Simulation summary

| Compound | Space group | Method | Result |
|---|---|---|---|
| HgLaRh | #63 | r²SCAN | volume of the conventional unit cell (12 atoms) 282.5 Å³ |
| CuZn2F8 | P-1 | r2SCAN+rVV10 | cell volume 125.0 Å³; number of formula units Z 1; volume per atom 11.36 Å³ |
| BeHg₄Se₅ | #82 | PET-OMat-S+D3(BJ) (machine-learned potential) | unit cell volume (Z = 2) 525.1 Å³ |
| La₂MgO₆Ti | #148 | GGA-PBEsol | unit-cell volume (hexagonal axes, 30 atoms) 359.5 Å³ |